Simulation summary

Crystal; Space group; Case; Method; Seebeck coefficient α for a doping density of 1e+18/cm³ at 900 K [μV K⁻¹]; Seebeck coefficient α for a doping density of 1e+19/cm³ at 900 K [μV K⁻¹]; Seebeck coefficient α for a doping density of 1e+20/cm³ at 900 K [μV K⁻¹]; Seebeck coefficient α for a doping density of 1e+21/cm³ at 900 K [μV K⁻¹]
LaAgTiO4; P4/nmm; holes; r2SCAN+SOC; 795; 597; 400; 209